Calculated properties

Crystal  Symmetry  Case  Functional  Remark  Result
hexagonal IrCr3Hf2  P6_3/mmc  neutral Ir vacancy (VIr), 36-atom cell  HSE06 hybrid DFT  -  density of states N(E) averaged over approximately EF ± 0.4 eV 0.686 states/eV per atom
orthorhombic AgPt3La2Ge4  C222  Zn dopant on a Ge site (ZnGe) (site 3 of 3), 1 in 12  r2SCAN+SOC  -  density of states N(E) averaged over approximately EF ± 0.4 eV 0.443 states/eV per atom
ScRh2Sn  P4/mmm  -  DFT (PBEsol)  -  density of states N(E) averaged over approximately EF ± 0.4 eV 0.563 states/eV per atom; VRH shear modulus G 62.15 GPa; VRH-averaged elastic modulus E 166.4 GPa; C11 233.9 GPa; C12 137.2 GPa; C13 144.6 GPa
tetragonal ordered In0.5Ga0.5Sb0.75As0.25  P4mm  -  r2SCAN meta-GGA  -  density of states N(E) averaged over approximately EF ± 0.4 eV 0.353 states/eV per atom; highest Gamma-point phonon wavenumber of the calculated cell 205.8 cm^-1
Fe4CoPtNi2  Pmm2  Cu substituting for Fe (next to 4 Co, 4 Fe, 2 Ni and 2 Pt), 1 in 16  DFT (PBEsol)  doubtful: it relaxed to a cell whose proportions differ from the given one's by over 8%  density of states N(E) averaged over approximately EF ± 0.4 eV 0.990 states/eV per atom; spin polarisation in the vicinity of the Fermi level -28.87 %; net spin magnetisation per cell 51.53 μB; max. atomic spin moment ms 2.712 μB
monoclinic RuKOCl4  C2/m  -  rev-vdW-DF2  doubtful: it relaxed to a cell whose proportions differ from the given one's by over 8%  density of states N(E) averaged over approximately EF ± 0.4 eV 0.647 states/eV per atom; spin polarisation in the vicinity of the Fermi level -17.20 %; max. atomic spin moment ms 0.485 μB
BC8 Ge  -  -  r2SCAN meta-GGA  -  density of states N(E) averaged over approximately EF ± 0.4 eV 0.188 states/eV per atom; highest Gamma-point phonon wavenumber of the calculated cell 248.6 cm^-1
γ′-AlCu3  -  -  r2SCAN+D3(BJ)-ATM  -  density of states N(E) averaged over approximately EF ± 0.4 eV 0.287 states/eV per atom